First-principles data

DFT (PBEsol) gives indium gallium phosphide (In3Ga4P7) [R3m] a unit cell volume (hexagonal axes) of 937.6 Å³ and a number of formula units Z of 3.
r2SCAN meta-GGA predicts that Y15Bi16NiO48 [P1] has a unit cell volume of 1282 Å³ and a number of formula units Z of 1.
PET-OMat-S (machine-learned potential) gives Ge3N8Sn3 [C2] a unit cell volume of 377.6 Å³ and a number of formula units Z of 2.
DFT (PBEsol) predicts that AlAs2In5Sb4 [P3m1] has a unit cell volume of 377.6 Å³, a number of atoms in the cell of 12 and a volume per atom of 31.46 Å³.
CHGNet 0.3.0 (machine-learned potential) predicts that In2Ga3AlAs6 [P3m1] has a unit cell volume (Z = 1) of 307.7 Å³ and a volume per atom of 25.64 Å³.
r2SCAN-L predicts that vanadium molybdenum nitride (VMoN2) [P312] has a unit cell volume (12 atoms) of 112.8 Å³.
r2SCAN meta-GGA predicts that silver copper fluoride (Ag2CuF6) [Pnnn] has a unit cell volume of 512.3 Å³, a number of atoms in the cell of 36 and a volume per atom of 14.23 Å³.
r2SCAN meta-GGA gives Ba2HLuO5Zr [I4mm] a unit cell volume of 310.2 Å³ and a number of atoms in the cell of 20.